Task: estimate the PBEsol result for Cl$_6$Rb$_2$Se [No. 225].
Answer: lowest q = 0 optical phonon frequency ν$_{opt}$ (minus sign if imaginary) 38.00 cm^-1

Task: estimate the MACE-MPA-0 (machine-learned potential) result for Cl$_6$GeLi$_2$Pb [No. 146].
Answer: lowest q = 0 optical phonon frequency ν$_{opt}$ (minus sign if imaginary) 47.93 cm^-1

Task: estimate the PBEsol result for scheelite-type YVO4 [I41/a] (+2% uniaxial strain along [001]).
Answer: lowest q = 0 optical phonon frequency ν$_{opt}$ (minus sign if imaginary) 144.3 cm^-1, average ε$_∞$ 5.025, mean long-wavelength refractive index 2.242 and birefringence Δn (n$_e$ − n$_o$) -0.100
Experiment gives unstrained YVO4 (tetragonal, I41/amd) a size of the birefringence of 0.23 (single crystal, at 589 nm). Experiment gives unstrained YVO4 (zircon type, I41/amd) a refractive index of 1.98 (at 589 nm, synthetic).

Task: estimate the PBEsol result for Mo$_8$Pd [No. 139] (at the lattice parameters of Nb$_8$Pd).
Answer: lowest q = 0 optical phonon frequency ν$_{opt}$ (minus sign if imaginary) 59.90 cm^-1

Q: What does PBEsol give for BaSe$_4$W [No. 88]?
A: The lowest q = 0 optical phonon frequency ν$_{opt}$ (minus sign if imaginary) is -25.92 cm^-1.

Q: What does PBEsol give for BrCsO$_6$Pd [No. 149]?
A: The lowest q = 0 optical phonon frequency ν$_{opt}$ (minus sign if imaginary) is 52.09 cm^-1, the average ε$_∞$ is 4.988 and the mean long-wavelength refractive index is 2.233.

Q: What does PET-OMAD-S (machine-learned potential) give for Be$_3$SeTe$_3$Zn [No. 6] (biaxial ε$_∥$ = +1%, (100) plane)?
A: The lowest q = 0 optical phonon frequency ν$_{opt}$ (minus sign if imaginary) is 52.94 cm^-1.

Q: What does PBEsol give for Pt$_2$Ta [No. 63] (+1.5% uniaxial deformation along [100], cell otherwise fixed)?
A: The lowest q = 0 optical phonon frequency ν$_{opt}$ (minus sign if imaginary) is 57.94 cm^-1.

Q: What does PBEsol give for BeLiO$_4$V [No. 82]?
A: The lowest q = 0 optical phonon frequency ν$_{opt}$ (minus sign if imaginary) is 216.9 cm^-1, the average ε$_∞$ is 3.562, the mean long-wavelength refractive index is 1.887 and the birefringence Δn (n$_e$ − n$_o$) is -0.018.

Task: estimate the PET-OMat-S (machine-learned potential) result for BiMn$_2$O$_6$Y [No. 146].
Answer: lowest q = 0 optical phonon frequency ν$_{opt}$ (minus sign if imaginary) 116.5 cm^-1

Q: What does r²SCAN give for BeS$_4$Zn$_3$ [No. 215] (+1.6% uniaxial deformation along [001], cell otherwise fixed)?
A: The lowest q = 0 optical phonon frequency ν$_{opt}$ (minus sign if imaginary) is 97.55 cm^-1, the average ε$_∞$ is 5.307, the mean long-wavelength refractive index is 2.304 and the birefringence Δn (n$_e$ − n$_o$) is 0.012.

Task: estimate the vdW-DF result for Ag$_5$Ba [No. 216].
Answer: lowest q = 0 optical phonon frequency ν$_{opt}$ (minus sign if imaginary) 50.19 cm^-1

Q: What does HSE06 give for AsBaO$_6$Pd [No. 149]?
A: The lowest q = 0 optical phonon frequency ν$_{opt}$ (minus sign if imaginary) is 84.16 cm^-1.

Q: What does r²SCAN give for zinc monoselenide (ZnSe) [No. 160] (+2% biaxial strain in (0001), no Poisson relaxation)?
A: The lowest q = 0 optical phonon frequency ν$_{opt}$ (minus sign if imaginary) is 45.35 cm^-1.

Task: estimate the HSE06 result for CoO$_8$S$_2$Sr [No. 12] (at the lattice parameters of BaCoS$_2$O$_8$).
Answer: lowest q = 0 optical phonon frequency ν$_{opt}$ (minus sign if imaginary) -36.42 cm^-1

Task: estimate the SevenNet-l3i5 (machine-learned potential) result for Mo3W3Pt2 [R32].
Answer: lowest q = 0 optical phonon frequency ν$_{opt}$ (minus sign if imaginary) 61.51 cm^-1